Computed values

[rev-vdW-DF2] AlCoBi2O6 [Pmm2] (remark: not the ground state): cell volume V (10 atoms) = 127.4 Å³, volume per atom = 12.74 Å³
[rev-vdW-DF2] CuPbAl2S5 [P3m1]: unit cell volume = 168.9 Å³, number of atoms in the cell = 9
[MS-B86bl] hexagonal chromium heminitride: unit cell volume = 86.01 Å³, number of atoms in the cell = 9, volume per atom = 9.556 Å³
[r2SCAN meta-GGA] La8P4SeS2 [C2/m]: volume of the conventional unit cell (30 atoms) = 865.1 Å³, volume per atom = 28.84 Å³
[DFT (PBEsol)] CoNi3 [R-3m]: volume of the unit cell (hexagonal axes, 12 atoms) = 124.6 Å³
[PET-OMAD-S (machine-learned potential)] CuAgBr2 [R3m]: volume of the unit cell (hexagonal axes, Z = 3) = 298.5 Å³
[PET-OMAD-S (machine-learned potential)] Mg3Cd3SSe5 [P3m1]: unit cell volume (12 atoms) = 318.6 Å³, volume per atom = 26.55 Å³
[r2SCAN meta-GGA] Au2CuMg4 [R-3m]: cell volume (hexagonal axes) = 387.0 Å³, number of formula units Z = 3
[r2SCAN+rVV10] TaTlO4 [I41md]: unit cell volume (Z = 4) = 308.9 Å³
[PET-OMat-S (machine-learned potential)] rock-salt lead monoselenide: unit cell volume = 240.3 Å³, number of formula units Z = 4
[r2SCAN meta-GGA] Lu9Na5K4O18 [C2/m]: volume of the conventional unit cell (Z = 2) = 1020 Å³
[PET-OMat-S+D3(BJ) (machine-learned potential)] TiSiO4 [Cmmm]: unit cell volume = 110.3 Å³, number of formula units Z = 2
[HSE06 hybrid DFT] Al4Ni2PtTi [R3m]: unit cell volume (hexagonal axes) = 327.7 Å³, number of formula units Z = 3
[DFT (PBEsol)] Rh3Pu [Pm-3m]: cell volume = 60.93 Å³, number of atoms in the cell = 4, volume per atom = 15.23 Å³
[r2SCAN+rVV10] AgBrF4 [I4/mcm]: unit cell volume (Z = 4) = 354.5 Å³, volume per atom = 14.77 Å³
[r2SCAN meta-GGA] Au3O2 [R-3m]: volume of the conventional unit cell (hexagonal axes) = 247.6 Å³, number of formula units Z = 3, volume per atom = 16.50 Å³